r²SCAN predicts that hexagonal Zr3NiIrPdAl3 (P-6, no. 174) has an energy above hull (E_hull) of 0.0 meV per atom, an atomization energy per atom of 5.70 eV/atom, a density of states at the Fermi level of 0.35 per eV per atom, a bare Sommerfeld coefficient of 7.47 mJ/(mol K²), a D_calc of 7.74 g/cm^3 and a formation enthalpy with spin-orbit coupling of -0.846 eV/atom. r²SCAN predicts that Sc2Pt2Al3Ge (Cm) has an energy above hull (E_hull) of 59 meV per atom, an atomization energy per atom of 5.26 eV/atom, a density of states at the Fermi level of 0.24 per eV per atom, a bare Sommerfeld coefficient of 4.48 mJ/(mol K²), a D_calc of 7.70 g/cm^3 and a formation enthalpy with spin-orbit coupling of -0.999 eV/atom. r2SCAN+rVV10 predicts that monoclinic FeCH3PO3·H2O (P2_1, no. 4) has a C_V at 50 K of 26 J/(mol K), a C_V at 100 K of 68 J/(mol K), a C_V at 200 K of 121 J/(mol K), a C_V at 298 K of 155 J/(mol K), a C_V at 600 K of 212 J/(mol K) and a C_V at 1000 K of 246 J/(mol K). r²SCAN gives monoclinic CuAu2Zn8 (C2/m, no. 12) an energy above hull (E_hull) of 51 meV per atom, an atomization energy per atom of 2.16 eV/atom, a density of states at the Fermi level of 0.25 per eV per atom, a bare Sommerfeld coefficient of 6.5 mJ/(mol K²), a D_calc of 9.79 g/cm^3 and a formation enthalpy with spin-orbit coupling of -0.120 eV/atom.